Calculated properties

We ran DFT-r2SCAN on trigonal V<sub>9</sub>In<sub>2</sub>Bi (space group #165) and found that its unit-cell volume (Z = 2) is 391.4 Å³. When monoclinic Eu<sub>3</sub>Po(SO<sub>4</sub>)<sub>4</sub> (space group #6) is calculated with DFT-r2SCAN, the unit cell volume (24 atoms) is 352.3 Å³ and the volume per atom is 14.68 Å³. We ran MACE-MPA-0 (machine-learned potential) on tetragonal BaPbTi<sub>2</sub>O<sub>6</sub> (space group #107) and found that its conventional cell volume is 283.8 Å³, its number of formula units Z is 2 and its volume per atom is 14.19 Å³. We ran r²SCAN+U on monoclinic Cu<sub>2</sub>NiO<sub>4</sub> (space group #15) and found that its unit cell volume is 271.3 Å³ and its number of formula units Z is 4.